Calculated properties

| crystal | symmetry | functional | result |
|---|---|---|---|
| La3PaS7 | Cmcm, #63 | r²SCAN+rVV10 | Bader volume averaged over La sites 21.5 Å³; Bader volume averaged over Pa sites 18.8 Å³; Bader volume averaged over S sites 30.9 Å³ |
| BiInS3 | Ama2, #40 | r²SCAN+rVV10 | Bader volume averaged over Bi sites 21.6 Å³; Bader volume averaged over In sites 16.7 Å³; Bader volume averaged over S sites 29.1 Å³ |